crystal & symmetry & functional & result \\
\hline
Mg5CrAs4 & R3m & r²SCAN+rVV10 & cell volume V (hexagonal axes, Z = 18) 3650 Å³ \\
Mg3La & Fm-3m & r2SCAN & cell volume V 419.9 Å³; number of atoms in the cell 16 \\
Ta2Ni3 & P4/nmm & r2SCAN & cell volume V 134.5 Å³; number of atoms in the cell 10 \\
Cd3AsSb & Cmme & PET-MAD-S 1.6 (machine-learned potential) & cell volume V (Z = 4) 558.4 Å³ \\